1. Cu4Zn [I4/m]: DFT (r2SCAN) states at the Fermi level per eV per atom of its element (Cu 3d) 0.088, states at the Fermi level per eV per atom of its element (Zn 3d) 0.008
2. ZnIn2GeN4 [Pc]: DFT (r2SCAN) bulk modulus 160 GPa
3. Ba2LaTaO6 [C2/m], substitutional F impurity at the O site (FO), Wyckoff site 4i, x = 0.27, y = 0, z = 0.2: r2SCAN with HSE06 band edges (remark: further charges may be stable) zero phonon line (hole capture at charge 0) 4.84 eV, relaxation energy (hole capture at charge 0) 0.78 eV, mean phonon energy (hole capture at charge 0) 80 meV, lower bound on the Huang Rhys factor (hole capture at charge 0) 9.7, classical barrier to nonradiative capture (hole capture at charge 0) 5.29 eV, emission peak if radiative (hole capture at charge 0) 4.06 eV
4. CdBeSe2 [I-42d]: r2SCAN shifted to the HSE06 gap onset of direct absorption at 1 per μm 2.86 eV, theoretical onset above band gap 0.10 eV, onset of direct absorption at 10 per μm 3.81 eV, direct absorption at 589 nm 0.00 per μm, efficiency of an ideal solar cell 0.5 μm thick by direct absorption 6.3 %
5. Rb2CePd3F12 [R-3m]: DFT (r2SCAN) nearest neighbours (Pd–F) 1.98 Å, nearest neighbours (Ce–F) 2.15 Å, nearest neighbours (Rb–F) 2.98 Å
6. melt-quenched amorphous germanium-sulfur (33 at.% Ge and 67 at.% S): r2SCAN+rVV10 (remark: a learned potential made the glass) electronic dielectric constant 4.50, static dielectric constant 6.34
7. ScIn2Al [I-4m2]: hybrid DFT (HSE06) density of states within about 0.2 eV of the Fermi level 0.454 states/eV per atom, mean Fermi velocity 7.994 10⁵ m/s, shear modulus (Hill average) 47.79 GPa, Young's modulus (Hill average) 117.2 GPa, elastic constant C11 125.5 GPa, elastic constant C12 52.51 GPa
8. 3R-AgNiO2 [R-3m]: r2SCAN+U mean Bader basin volume (Ag) 17.1 Å³, mean Bader basin volume (Ni) 7.7 Å³, mean Bader basin volume (O) 10.6 Å³
9. NiTiSiO5 [Cc]: r2SCAN+U density 4.10 g/cm³, energy above competing phases 67 meV/atom
10. CsRbAuBr [R3m]: r2SCAN+rVV10 energy above hull 74 meV/atom, cohesive energy 2.81 eV/atom, density 4.76 g/cm³, formation energy with spin-orbit coupling -1.051 eV/atom
11. Cs2InGaH4 [Amm2]: DFT-PBEsol lowest optical phonon at the zone centre (negative if imaginary) 49.95 cm⁻¹
12. YPt2(110) on GdAlO3(001): r2SCAN+rVV10 with HSE06 band edges (remark: this method failed a lab check: a barrier's change between two metals on one substrate; 4f levels left out) electron barrier 2.55 eV, hole barrier 4.28 eV
13. Li2B2Se5 [C2/c]: DFT (r2SCAN) distance to the next valence band 0.26 eV
14. GeSiO4 [Cmmm]: hybrid DFT (HSE06) formation energy -2.20 eV per atom
15. Ca2PdAu3 [Pmm2]: DFT (r2SCAN) plasma frequency 4.99 eV, rms Fermi velocity 8.29 ×10⁵ m/s, resistivity times mean free path 17.0 ×10⁻¹⁶ Ω m², lowest plasma frequency 4.38 eV, highest plasma frequency 5.48 eV, resistivity times mean free path along best axis 13.7 ×10⁻¹⁶ Ω m²
16. RbOH·H2O [Cmc21], holes: HSE06+SOC (remark: The holes are so heavy that they may hop rather than move in bands, which the calculation assumes) highest power factor over relaxation time (300 K) 16 ×10¹⁰ W/(m K² s), highest power factor over relaxation time (600 K) 16 ×10¹⁰ W/(m K² s), highest power factor over relaxation time (900 K) 15 ×10¹⁰ W/(m K² s)
17. CrCoNi2 [I-4m2]: DFT (r2SCAN) states at the Fermi level 0.97 per eV per atom
18. GeNb2Te4 [P21/c]: r2SCAN+rVV10 elastic constant (C11) 138 GPa, elastic constant (C12) 36.9 GPa, elastic constant (C13) 9.4 GPa, elastic constant (C22) 142 GPa, elastic constant (C23) 12.6 GPa, elastic constant (C33) 35.6 GPa
19. ZrAg5 [Cmmm]: hybrid DFT (HSE06) lowest optical phonon at the zone centre (negative if imaginary) 78.36 cm⁻¹
20. Hf2Zn2Sn [Cmmm]: DFT (r2SCAN) interband ε2 (3 eV) 16, interband ε2 (5 eV) 11
21. Ba2Sr2MnFeTaWO12 [Cc]: DFT (r2SCAN) bulk modulus 124 GPa
22. TlBa4InTa2O12 [P4/m]: DFT (r2SCAN) density 8.07 g/cm³, energy above competing phases 3 meV/atom, cohesive energy 5.93 eV/atom
23. Na3Cu3As2 [R-3m]: r2SCAN shifted to the HSE06 gap theoretical onset above band gap 0.28 eV, efficiency of an ideal solar cell 0.5 μm thick by direct absorption 23.0 %
24. SrHfO3 [Cmcm], under uniaxial strain of -2% in the [100] direction: PET-OMAD-S (machine-learned potential) volume 20.3 Å³ per atom
25. EuNiGe2 [Cmcm], (010)-oriented surface, Ge termination above Eu: DFT (r2SCAN) work function 4.55 eV
26. Nb4GaB [P4/mcc]: DFT (r2SCAN) formation energy -0.46 eV per atom
27. SiAs4Se8 [P-1]: DD-RSH-CAM with spin-orbit coupling theoretical band gap 1.99 eV
28. ReO3-type UO3, U vacancy (VU): r2SCAN with HSE06 band edges (remark: The perfect crystal gains by a distortion that a defect or a carrier set off in another calculation, so it is probably unstable at 0 K, and these numbers are for the undistorted form) transition level above valence band (-2/-6) 1.92 eV, transition level below conduction band (-2/-6) 1.33 eV
29. wurtzite BeSe [P63mc], Be vacancy: hybrid DFT (HSE06) transition level above valence band (-1/-2) 1.12 eV, transition level below conduction band (-1/-2) 3.00 eV
30. In5P4Sb [I-4m2]: DFT-PBEsol lowest optical phonon at the zone centre (negative if imaginary) 35.81 cm⁻¹, mean lattice thermal conductivity at 300 K 13.12 W/(m K), lattice thermal conductivity across the c axis at 300 K 15.69 W/(m K), mean lattice thermal conductivity at 300 K with a single isotope of each element 13.17 W/(m K)
31. CuCr(PO4)2 [P21/m]: r2SCAN+U energy above hull 64 meV/atom, density 3.82 g/cm³
32. YCuF5 [C2/c]: r2SCAN+U net magnetic moment 0.00 μB per atom